DFT results

Mg2Co3Ni (R-3m) was studied in r2SCAN meta-GGA, where its intraband plasma frequency equals 5.95 eV, its root-mean-square Fermi velocity equals 5.00 ×10⁵ m/s, its interconnect figure of merit ρλ equals 8.76 ×10⁻¹⁶ Ω m², its min. plasma freq. equals 5.52 eV, its ω_p,max equals 6.15 eV and its resistivity × MFP along the best axis equals 8.17 ×10⁻¹⁶ Ω m². C18H17BrO4 (P-1) was studied in r2SCAN+rVV10 shifted to the HSE06 gap, where its calculated blueshift of the absorption onset from the bandgap equals 0.08 eV, its direct-transition absorption onset at α = 10 × 10⁴ cm⁻¹ equals 2.91 eV, its absorption coefficient at 589 nm from direct transitions equals 0.00 per μm and its ideal solar cell efficiency η (thickness L = 0.5 μm, direct absorption) equals 5.5 %.